* ZnRh (Pm-3m): r²SCAN number of electrons in occupied 4d states per Rh atom 8.7, occupied Rh 4d band center relative to the Fermi level -1.90 eV, number of electrons in occupied 3d states per Zn atom 10, occupied Zn 3d band center relative to the Fermi level -6.68 eV
* Ti2IrPdCu2In2 (P-4m2): r²SCAN number of electrons in occupied 3d states per Cu atom 9.7, occupied Cu 3d band center relative to the Fermi level -3.28 eV, number of electrons in occupied 5s states per In atom 1.2, occupied In 5s band center relative to the Fermi level -6.78 eV, number of electrons in occupied 5p states per In atom 2.7, occupied In 5p band center relative to the Fermi level -3.42 eV
* CaAu2Ga6 (P4/mmm): r²SCAN number of electrons in occupied 5d states per Au atom 9.7, occupied Au 5d band center relative to the Fermi level -5.13 eV, number of electrons in occupied 4s states per Ga atom 1.2, occupied Ga 4s band center relative to the Fermi level -5.61 eV, number of electrons in occupied 4p states per Ga atom 2.0, occupied Ga 4p band center relative to the Fermi level -4.31 eV
* HfB4H16 (P-43m): r2SCAN+rVV10 number of electrons in occupied 5d states per Hf atom 2.6, mean energy of the filled hafnium 5d states measured from the valence band edge -2.75 eV, number of electrons in occupied 2p states per B atom 2.6, mean energy of the filled boron 2p states measured from the valence band edge -1.43 eV, number of electrons in occupied 1s states per H atom 0.9, mean energy of the filled hydrogen 1s states measured from the valence band edge -2.64 eV
* HfCr2TlO8 (P2/c): r2SCAN+U number of electrons in occupied 6s states per Tl atom 1.9, occupied Tl 6s band center relative to the Fermi level -4.16 eV, number of electrons in occupied 6p states per Tl atom 0.4, occupied Tl 6p band center relative to the Fermi level -4.87 eV, number of electrons in occupied 3d states per Cr atom 3.9, occupied Cr 3d band center relative to the Fermi level -5.73 eV
* Hf2TiNiCu2Al3 (Amm2): r²SCAN number of electrons in occupied 3d states per Cu atom 9.6, occupied Cu 3d band center relative to the Fermi level -3.73 eV, number of electrons in occupied 3p states per Al atom 2.6, occupied Al 3p band center relative to the Fermi level -3.19 eV
* Ag5LaSr4 (P4/mmm): r²SCAN number of electrons in occupied 5d states per La atom 2.5, occupied La 5d band center relative to the Fermi level -1.74 eV, number of electrons in occupied 4f states per La atom 0.1, occupied La 4f band center relative to the Fermi level -1.75 eV, number of electrons in occupied 4d states per Ag atom 9.9, occupied Ag 4d band center relative to the Fermi level -4.97 eV
* Zn9PdRu2 (P4/mmm): r²SCAN number of electrons in occupied 4d states per Ru atom 8.1, occupied Ru 4d band center relative to the Fermi level -2.15 eV, number of electrons in occupied 4d states per Pd atom 9.6, occupied Pd 4d band center relative to the Fermi level -3.64 eV, number of electrons in occupied 3d states per Zn atom 10, occupied Zn 3d band center relative to the Fermi level -7.77 eV
* ScTiRh (P4/nmm): r²SCAN number of electrons in occupied 3d states per Sc atom 1.9, occupied Sc 3d band center relative to the Fermi level -1.69 eV, number of electrons in occupied 3d states per Ti atom 2.8, occupied Ti 3d band center relative to the Fermi level -1.62 eV, number of electrons in occupied 4d states per Rh atom 8.4, occupied Rh 4d band center relative to the Fermi level -3.17 eV
* Ga5RhNi4 (P4/mmm): r²SCAN number of electrons in occupied 3d states per Ni atom 8.9, occupied Ni 3d band center relative to the Fermi level -2.20 eV, number of electrons in occupied 4d states per Rh atom 8.4, occupied Rh 4d band center relative to the Fermi level -3.13 eV, number of electrons in occupied 4s states per Ga atom 1.0, occupied Ga 4s band center relative to the Fermi level -7.96 eV
* AuRh2Sc4 (R-3m): r²SCAN number of electrons in occupied 3d states per Sc atom 1.8, occupied Sc 3d band center relative to the Fermi level -2.05 eV, number of electrons in occupied 4d states per Rh atom 8.5, occupied Rh 4d band center relative to the Fermi level -2.76 eV, number of electrons in occupied 5d states per Au atom 9.5, occupied Au 5d band center relative to the Fermi level -5.66 eV
* Mg2VWO6 (P21/c): r2SCAN+U number of electrons in occupied 3d states per V atom 3.1, mean energy of the filled vanadium 3d states measured from the valence band edge -2.46 eV, number of electrons in occupied 5d states per W atom 3.3, mean energy of the filled tungsten 5d states measured from the valence band edge -5.48 eV, number of electrons in occupied 2p states per O atom 5.1, mean energy of the filled oxygen 2p states measured from the valence band edge -4.58 eV